First-principles data

Sr$_{2}$AgBiS$_{4}$ in P2/m / r2SCAN+rVV10 / B$_{0}$ 62 GPa